1. Al2NP (space group R3m): SevenNet-l3i5 (machine-learned potential) Voigt–Reuss–Hill shear modulus 35.98 GPa, VRH Young's modulus 96.29 GPa, C11 166.4 GPa, C12 83.83 GPa, C13 53.79 GPa, C33 177.7 GPa
2. Ca1 F2 (space group Fm-3m, No. 225), (311) facet, 9.8 Å slab: r²SCAN surface electron affinity 1.1 eV
3. Ag2 La2 O2 Se1 Te1 (space group P4mm, No. 99): r²SCAN bulk modulus B_0 71 GPa
4. Au2 Ba8 In3 (space group Cmmm, No. 65): r²SCAN unscreened Drude plasma frequency ħω_p 2.08 eV, minimum unscreened ħω_p over polarizations 1.90 eV, energy of the lowest-lying plasmon 7.84 eV, −ε′/ε″ (633 nm) 0.28, solar absorptance α_s (opaque) 46 %, luminous transmittance T_lum for a 10 nm thin film 39 %
5. La3 Pd1 Rh1 (space group P-1, No. 2): r²SCAN electric field gradient V_zz at Rh -17.6 ×10²¹ V/m², asymmetry parameter of the electric field gradient at Rh 0.58, electric field gradient V_zz at Pd 10.9 ×10²¹ V/m², asymmetry parameter of the electric field gradient at Pd 0.79, unsigned quadrupole coupling constant (QCC) of Pd 174 MHz, highest NQR transition frequency for Pd 47.5 MHz
6. Al1 Mn5 Pd6 (space group Immm, No. 71): r²SCAN max. atomic-sphere spin moment m_s 4.15 μB
7. Ac1 Al1 O6 Sr1 Ti1 (space group F-43m, No. 216), (210) facet: r²SCAN surface energy σ 1.7 J m⁻²
8. Se2 Te1 (space group R-3m, No. 166), As replacing Se, at the allowed chemical potentials that minimize its formation energy: r²SCAN+rVV10 with HSE06 band edges formation energy in the +3 charge state with the Fermi level at the valence band maximum 0.44 eV, formation energy in the +2 charge state with the Fermi level at the valence band maximum 0.64 eV, formation energy in the -1 charge state with the Fermi level at the valence band maximum 1.29 eV
9. Ce1 H2 O6 P2, Ta replacing Ce in a sheet, substituted fraction x = 1/4: PBEsol+SOC (remark: doubtful: the moment doesn't fit the electron count, so bands are partly filled on this k-mesh) total magnetic moment per cell 0.788 μB, largest local spin magnetic moment μ_spin 0.269 μB, largest single-atom μ_orb (magnitude) 0.276 μB
10. O8 Sn3 Zn2 (space group C2/m, No. 12): r²SCAN formation energy relative to the convex hull 107 meV per atom, cohesive energy of the solid 4.42 eV atom⁻¹, crystal density 6.35 g/cc, ΔE_f with SOC -1.685 eV atom⁻¹
11. In3 Y8 Zn1 (space group P6_3mc, No. 186): r²SCAN formation enthalpy -0.4 eV atom⁻¹
12. Cu1 K1 O2 (space group Cmcm, No. 63), at T = 300 K: r²SCAN 100 × F_cubic/F_harmonic at classical thermal displacements 16, percentage share of four-phonon interactions in the scattering of heat-conducting phonons 15, off-diagonal contribution to lattice thermal conductivity in percent 4
13. Ga3Bi2 (space group R-3c): r²SCAN+rVV10 unscreened Drude plasma frequency ħω_p 5.01 eV, minimum unscreened ħω_p over polarizations 4.61 eV, energy of the lowest-lying plasmon 13.19 eV, −ε′/ε″ (633 nm) 0.16, solar absorptance α_s (opaque) 30 %, luminous transmittance T_lum for a 10 nm thin film 13 %
14. In1 P1 S2 Se2 (space group C2, No. 5), (10-1) facet, terminated by a half layer of Se, with S beneath, from the bulk band edges: r²SCAN+rVV10 surface electron affinity 4.2 eV
15. hexagonal CsMgCl3: r²SCAN volume per atom 28 Å3/atom
16. Ag4 Bi1 Sn1 (space group F-43m, No. 216): r²SCAN shear modulus 18.6 GPa, elastic modulus (E) 51.7 GPa, Poisson ratio (ν) 0.39, crystal density 9.95 g/cc, hydrostatic bulk modulus 77.7 GPa, universal anisotropy 0.66
17. O3 Sn2 (space group C2/m, No. 12), nanosheet, 1 ML: rVV10 energy of cleavage 0.5 J m⁻²
18. Cs1 Hg1 Se2 Tl1 (space group P2/c, No. 13): r²SCAN+rVV10 calculated minimum direct band gap 1.48 eV, calculated band gap including spin-orbit coupling 1.42 eV
19. Bi1 Br6 Sb1 (space group C2, No. 5): r²SCAN+rVV10 monolayer electron affinity 4.10 eV, geometric thickness of one layer (without vdW radii) 3.30 Å, monolayer strain on release from the crystal 0.2 %, center-to-center distance between adjacent layers in the bulk 6.40 Å, shortest interatomic distance between layers 3.87 Å
20. Rh1 Sn1 Ti1 (space group P6_3/mmc, No. 194): r²SCAN interband contribution to ε_2 at 0.5 eV 47, interband contribution to ε_2 at 0.75 eV 27, interband contribution to ε_2 at 1 eV 36, interband contribution to ε_2 at 1.25 eV 23, interband contribution to ε_2 at 1.5 eV 20, interband contribution to ε_2 at 2 eV 16
21. H1 Li1 O4 S1 (space group P2_1/c, No. 14): r²SCAN+rVV10 isochoric specific heat capacity (298 K) 0.954 J g⁻¹ K⁻¹
22. Al2 O7 Sb2 Tl2 (space group P-3m1, No. 164): r²SCAN shear modulus 21.8 GPa, elastic modulus (E) 57.3 GPa, Poisson ratio (ν) 0.31, crystal density 5.82 g/cc, hydrostatic bulk modulus 41.9 GPa, universal anisotropy 3.5
23. Au1 Cu4 Ni1 Sn2 (space group Amm2, No. 38): SevenNet-0 (machine-learned potential) lowest zone-centre optic mode frequency (negative when imaginary) 53.61 1/cm
24. Ba3 Gd4 O9 (space group R3, No. 146): r²SCAN calculated minimum direct band gap 3.50 eV
25. Ca1 Ni2 Zn3 (space group P6/mmm, No. 191): r²SCAN volume per atom 15 Å3/atom
26. Ba1 Ge2 Mg1 Ru2 (space group P4mm, No. 99): r²SCAN Ge 4p electron count per atom (filled states) 3.1, occupied Ge 4p band center relative to the Fermi level -3.00 eV
27. film of PbS(100) on Ba3In2O6(001): r²SCAN+rVV10 W_sep 1.01 J m⁻², minimum distance across the interface d_min 2.58 Å, dipole potential step across the interface 1.71 eV
28. wurtzite-derived Zn3WN4, n-type conduction: HSE06 + spin-orbit coupling Seebeck coefficient α for a doping density of 1e+18/cm³ at 300 K -612 μV K⁻¹, Seebeck coefficient α for a doping density of 1e+19/cm³ at 300 K -418 μV K⁻¹, Seebeck coefficient α for a doping density of 1e+20/cm³ at 300 K -244 μV K⁻¹, Seebeck coefficient α for a doping density of 1e+21/cm³ at 300 K -110 μV K⁻¹
29. Al1 As2 Ba1 Li1 (space group C2/m, No. 12): HSE calculated minimum direct band gap 1.39 eV, calculated band gap including spin-orbit coupling 1.23 eV
30. Ba2 O6 Pt1 Pu1 (space group C2/m, No. 12): r²SCAN spontaneous magnetization 0.14 T
31. Hf1 N4 Ti3 (space group P6_3/mmc, No. 194), (0001) facet: r²SCAN r²SCAN adsorption energy of H -0.99 eV, r²SCAN adsorption energy of S -2.33 eV, E_ads(H) − E_ads(S) (r2SCAN) 1.33 eV
32. Ba2AlTaO6 (space group Fm-3m): MACE-MPA-0+D3(BJ) (machine-learned potential) bulk modulus B_0 170 GPa